First-principles data

r²SCAN predicts that Ba2Sn3O8 [C2/m] has an elastic stiffness C11 of 142 GPa, an elastic stiffness C12 of 58.9 GPa, an elastic stiffness C13 of 80.3 GPa, an elastic stiffness C22 of 184 GPa, an elastic stiffness C23 of 96.6 GPa and an elastic stiffness C33 of 178 GPa.

r²SCAN predicts that monoclinic ordered Mg0.5Cd0.5O [Cm] (for T = 600 K) has a phonon frequency below which 50% of the heat is carried of 58 cm^-1 and a phonon frequency below which 90% of the heat is carried of 219 cm^-1.

r²SCAN gives cubic C4 Ta3 V1 [Pm-3m] a largest local moment of 1.30 μB, a saturation magnetization of 0.00 T, an absolute spin polarisation at the Fermi level of 0.00 % and an energy of the lowest non-ferromagnetic order relative to the ferromagnetic state of -172 meV per magnetic atom.

r²SCAN predicts that trigonal Mg1 O6 Pb1 Pu1 [P-31c] has a main component Vzz of the EFG tensor at O of 6.81 ×10²¹ V/m², an O quadrupolar asymmetry parameter ηQ of 0.59, an O quadrupolar coupling constant CQ (absolute value) of 4.22 MHz and a highest pure quadrupole resonance frequency of oxygen of 1.19 MHz.

r²SCAN gives cubic Nb1 O6 Rh1 Sr2 [Fm-3m] an energy above the ground-state hull of 8 meV/atom, a cohesive energy (E_coh) of 5.93 eV atom⁻¹ and a crystal density of 6.18 g/cc.

r²SCAN gives tetragonal Ag1 As2 Ce1 [P4/nmm] a crystal density of 7.72 g/cc and a cohesive energy (E_coh) of 4.03 eV atom⁻¹.

r²SCAN gives tetragonal Pt1 Rh1 Zr6 [I4/mmm] a Re(ε) at 633 nm of -13 and an imaginary part of the dielectric function at 633 nm of 26.

r²SCAN predicts that orthorhombic Mo4 Ta1 Ti1 [Cmmm] has a N(EF) including spin-orbit coupling of 0.53 per eV per atom.